AuSn₄ (010) [Ccce]/CdTe (100) [F4̄3m]
functional: r2SCAN+rVV10
shortest distance across: 2.86 Å
interface dipole: -0.14 eV

Ba₃Cu₄P₄ in No. 164, B_{P} (3-fold site), on 1 of 12 sublattice sites
functional: r2SCAN+SOC
density of states within about 0.4 eV of the Fermi level: 0.493 states/eV per atom

In₂UBr₂Cl₄ in No. 12
functional: r2SCAN+U
magnetisation: 0.074 T

paradamite (Zn₂(AsO₄)(OH))
functional: r²SCAN
rms displacement along one axis at 0 K (Zn): 0.045 Å
rms displacement along one axis at 0 K (H): 0.133 Å
rms displacement along one axis at 0 K (As): 0.036 Å
rms displacement along one axis at 0 K (O): 0.059 Å

Cs₃GaSe₃ in No. 14, at 300 kelvin
functional: r2SCAN+rVV10
frequency below which heat is carried in 100 nm grains (50%): 19 cm-1
frequency below which heat is carried in 100 nm grains (90%): 74 cm-1

C₁₅H₈N₂OS in No. 4
functional: r2SCAN+rVV10
mean Bader basin volume (C): 10.1 Å³
mean Bader basin volume (H): 6.4 Å³
mean Bader basin volume (O): 19.7 Å³
mean Bader basin volume (N): 19.0 Å³
mean Bader basin volume (S): 22.8 Å³

UAs2 in P4/nmm
functional: r2SCAN+rVV10
remark: in its own antiferromagnetic order
net moment: 0.00 μB per atom

Sr₂Nb₅O₉ (001) [P4/mmm] on top of GeTe (112̄0) [R3m]
functional: r2SCAN+rVV10 with HSE06 band edges
remark: this method failed a lab check: a barrier's change between two metals on one substrate
electron barrier: 0.0492 eV